Computed values

| Formula | Symmetry | Method | Remark | Total spin moment [μB per formula unit] |
|---|---|---|---|---|
| FeOsCl$_{8}$ | Immm | HSE06 | - | 0.00 |
| Ca$_{2}$Co$_{4}$Ge$_{3}$P | P4mm | r2SCAN | - | 0.98 |
| TiCrC$_{2}$ | R$\bar{3}$m | r2SCAN | the magnetic order is undecided | 1.78 |
| CrPd23Sb12Te12 | R3 | r2SCAN | - | 3.72 |